Computed values

| compound | space group | case | lab value | functional | directionally averaged linear coefficient of thermal expansion (CTE) at room temperature [ppm/°C] | Grüneisen coefficient at a temperature of 300 K | isobaric heat capacity at room temperature [J/(mol K)] | standard entropy at 298.15 K [J/(mol K)] |
|---|---|---|---|---|---|---|---|---|
| rock-salt NaBr | Fm-3m | at 4 GPa | NaBr (Fm-3m) at ambient pressure: Grüneisen parameter 1.56, heat capacity 51.38 J/(mol K) (298 K), standard entropy 86.82 J/(mol K) (single crystal, 298.15 K, low-temperature calorimetry); NaBr (NaCl structure, Fm-3m) at ambient pressure: linear thermal expansion coefficient 41.9 10⁻⁶/K (300 K, dilatometer) | DFT (PBEsol) | 21.16 | 1.443 | 49.08 | 75.96 |